{"compound": "WSeTe", "space_group": "Pm", "method": "rSCAN", "DOS within ~0.4 eV of EF [states/eV per atom]": 0.238}
{"compound": "IrCu2Nb", "space_group": "P4/mmm", "system": "using the NbRu2Ir cell parameters", "method": "PBE", "DOS within ~0.2 eV of EF [states/eV per atom]": 0.979, "average band velocity magnitude at EF [10⁵ m/s]": 3.234}